{"compound": "ordered Ga₀.₅Al₀.₅N", "space_group": "R3̄m, #166", "system": "16 GPa", "method": "DD-RSH-CAM", "computed direct band gap [eV]": 5.499}
{"compound": "B₄P₃Sb", "space_group": "Amm2, #38", "system": "+1.5% uniaxial deformation along [001], cell otherwise fixed", "method": "DFT (PBEsol)", "computed direct band gap [eV]": 0.549}